Task: estimate the r2SCAN shifted to the HSE06 gap result for Ca₇MnN₆ (Pbcn, orthorhombic).
Answer: refractive index for 589 nm light polarised parallel to the a-axis 2.56, real part of the refractive index for E ∥ b at 589 nm 2.57 and RI at 589 nm (along c) 2.40

Q: What does HSE06 + SOC give for CB electrons in Ba₃SiS₅ (Pnma, orthorhombic)?
A: The Seebeck coefficient at 600 K and a carrier concentration of 1e+18 cm⁻³ is -635 uV/K, the Seebeck coefficient at 600 K and a carrier concentration of 1e+19 cm⁻³ is -438 uV/K, the Seebeck coefficient at 600 K and a carrier concentration of 1e+20 cm⁻³ is -253 uV/K and the Seebeck coefficient at 600 K and a carrier concentration of 1e+21 cm⁻³ is -103 uV/K.

Q: What does r2SCAN+U give for YFeF6 (Fm-3m)?
A: The ρ_calc is 3.10 g/cm³.

Q: What does r2SCAN+rVV10 give for Cd₅SeS₄ (R3m, rhombohedral) (at 300 K)?
A: The phonon thermal conductivity in the a direction inside one 100 nm grain is 3.8 W/m-K, the intragranular κ_lat along the b axis (grain size 100 nm) is 3.8 W/m-K and the phonon thermal conductivity in the c direction inside one 100 nm grain is 2.4 W/m-K.

Q: What does r2SCAN+rVV10 give for KCaSbS₄ (P2₁/m, monoclinic)?
A: The theoretical E_g^dir (with SOC) is 2.37 eV.

Task: estimate the r2SCAN result for LaZrNi₂P₂ (P3̄m1, trigonal).
Answer: abs(C_Q) for Zr 2.21 MHz, frequency of the uppermost Zr NQR line 0.664 MHz, nickel electric field gradient (V_zz) 2.99 ×10²¹ V/m², asymmetry parameter of the electric field gradient at Ni 0.00, abs(C_Q) for Ni 11.7 MHz and frequency of the uppermost Ni NQR line 5.86 MHz

Q: What does r2SCAN give for Bi2WO6 (Pca21) (at 300 K)?
A: The phonon thermal conductivity in the a direction inside one 100 nm grain is 2.1 W/m-K, the intragranular κ_lat along the b axis (grain size 100 nm) is 1.0 W/m-K and the phonon thermal conductivity in the c direction inside one 100 nm grain is 2.3 W/m-K.

Task: estimate the r2SCAN+U+rVV10 result for Ni₃(PO₄)₂·8H₂O (C2/m, monoclinic).
Answer: stacking period per layer in the parent crystal 6.44 Å and shortest distance between atoms in adjacent layers 1.82 Å

Q: What does SevenNet-0+D3(BJ) (machine-learned potential) give for C₆H₁₂Cl₂HgN₄S₃ (P1̄, triclinic) (remark: without LO-TO splitting)?
A: The highest optical phonon frequency at Γ is 3478 cm⁻¹.

Task: estimate the r2SCAN with HSE06 band edges result for Mg at the La position in Li₅La₅Si₄N₁₂ (P4̄b2, tetragonal) (site 2d at 0 0.5 0.5, in the growth that favours it most) (remark: further charges may be stable).
Answer: E_form at the VBM (q = 0) 2.64 eV and E_form at the VBM (q = -1) 3.52 eV

Q: What does r2SCAN+rVV10 give for C₁₄H₉ClF₂O₂S (P1̄, triclinic)?
A: The density of states effective mass for electrons is 7.8 m_e, the conduction-band effective DOS at room temperature is 5.5e+20 cm⁻³, the spacing of the two lowest CBs is 0.01 eV, the hole effective mass is 41 m_e, the density of states effective mass of holes is 15 m_e and the effective DOS N_v (T = 300 K) is 1.4e+21 cm⁻³.

Q: What does r2SCAN+rVV10 give for SrPaBr6 (C2/c)?
A: The distance to the convex hull is 29 meV per atom, the E_coh is 4.15 eV/atom, the ρ_calc is 4.34 g/cm³ and the formation energy with SOC is -1.931 eV/atom.

Task: estimate the r2SCAN result for ZrNbAl₄ (F4̄3m, cubic).
Answer: N_4d(E_F) of Zr in states/(eV·Zr atom) 0.75, N_4d(E_F) of Nb in states/(eV·Nb atom) 0.65 and N_3p(E_F) of Al in states/(eV·Al atom) 0.10

Q: What does PBEsol give for Zr2CO (R-3m)?
A: The compression modulus is 216 GPa.

Q: What does r2SCAN give for Ca₆MgAg (I4/mmm, tetragonal)?
A: The colour parameter L* is 86, the a* (CIELAB colour) is 2, the b* coordinate in CIELAB colour space is 12 and the CIE 1976 a,b chroma is 12.

Task: estimate the r2SCAN result for Cs₂SnBrI₃ (Immm, orthorhombic).
Answer: lowest zone-center optical phonon frequency (negative if imaginary) 20.01 cm⁻¹

Task: estimate the HSE06 + SOC result for Bi₄SiSe₇ (P3̄m1, trigonal).
Answer: intrinsic Seebeck coefficient at room temperature with DOS scattering -341 uV/K, intrinsic Seebeck coefficient at 600 K with DOS scattering -193 uV/K and intrinsic Seebeck coefficient at 900 K with DOS scattering -126 uV/K

Task: estimate the r2SCAN result for Ba₂Mg₄Zn₃In (P4̄m2, tetragonal).
Answer: DOS(E_F) 0.53 per eV per atom

Q: What does r2SCAN give for ThOsH₆ (R3̄m, rhombohedral)?
A: The unit-cell parameter a is 4.545 Å, the c-axis lattice parameter is 11.63 Å, the ρ_calc is 10.25 g/cm³, the mean nearest-neighbour distance is 1.785 Å, the minimum first-shell distance around Os is 1.683 Å and the longest Os–X distance (X = first-shell neighbor) is 1.683 Å.

Task: estimate the r2SCAN+rVV10 result for cubic PtP₂(100) on a hexagonal CuAlO₂(101̄0) substrate.
Answer: work of interfacial separation 0.87 J/m^2, shortest nearest-neighbour distance across the interface 1.65 Å and potential step due to the interface dipole 1.61 eV

Q: What does r2SCAN + SOC give for NaFeN (P2₁/c, monoclinic)?
A: The magneto-crystalline anisotropy energy density K_MCA is 0.22 MJ/m³ and the E_MAE is 0.059 meV per magnetic atom.

Q: What does r2SCAN+rVV10 give for the (131) surface of Fe7Ge (C2/m)?
A: The specific surface energy is 2.7 J/m^2.

Q: What does r2SCAN+rVV10 with HSE06 band edges give for a film of tetragonal ZnSnP₂(110) on tetragonal HgCdTe₂(100) [zincblende (110)]?
A: The conduction band step from HgCdTe₂ to ZnSnP₂ is 1.27 eV.

Task: estimate the r2SCAN result for Tb₂MgNi₂ (P4/mbm, tetragonal).
Answer: ρ_calc 7.61 g/cm³, energy above the convex hull of competing phases 4 meV per atom and electronic density of states at the Fermi level N(E_F) 0.73 per eV per atom

Q: What does r2SCAN give for V₅CrGe₂ (P4̄m2, tetragonal)?
A: The net spin moment is 0.0 μ_B/atom.

Q: What does r2SCAN give for PdPt₂Sn₄ (R3̄m, rhombohedral)?
A: The mean atomic volume is 21 Å^3/atom.

Task: estimate the r2SCAN result for monoclinic Ga₂S₃ (Cc, monoclinic) (at 600 K).
Answer: 100 × F_cubic/F_harmonic at classical thermal displacements 24, percent 4-phonon contribution to τ⁻¹ of heat-carrying phonons 18 and Wigner coherence term as a percentage of total κ_L 5

Task: estimate the r2SCAN result for a neutral Fe-on-Ni antisite (site 4 of 5) in Fe3PtNi8 (P2/m) (24-atom cell).
Answer: density of electronic states g(E) within roughly 0.4 eV on either side of the Fermi level 0.633 states/eV per atom, spin polarization near E_F -57.20 %, net spin magnetic moment per cell 32.87 Bohr magnetons and highest spin moment of any atom 3.179 Bohr magnetons

Task: estimate the HSE06 result for Y₂Ag₅F₁₂ (C2/m, monoclinic).
Answer: ε_∞ 3.01, refr. index 1.73, linear birefringence 0.307, optical reflectivity at photon energies below E_g 0.072 and α_el 28.6 Å³ per formula unit

Task: estimate the r2SCAN + SOC result for CB electrons in Y₂Cu₂O₂SeS (P4mm, tetragonal).
Answer: largest ratio of power factor to scattering time at 600 K 12 ×10¹⁰ W/(m K² s) and largest ratio of power factor to scattering time at 900 K 26 ×10¹⁰ W/(m K² s)

Task: estimate the r2SCAN, with HSE06's ε∞ result for LiO₃ (Imm2, orthorhombic).
Answer: static ε_r 8

Q: What does r2SCAN give for Zr₂GaP (P2₁/m, monoclinic)?
A: The number of 4d electrons per zirconium atom in filled states is 3.2, the E_F-referenced center of mass of the occupied Zr 4d partial DOS is -2.52 eV, the number of 4s electrons per gallium atom in filled states is 1.1, the E_F-referenced center of mass of the occupied Ga 4s partial DOS is -7.10 eV, the number of 4p electrons per gallium atom in filled states is 2.2 and the E_F-referenced center of mass of the occupied Ga 4p partial DOS is -3.43 eV.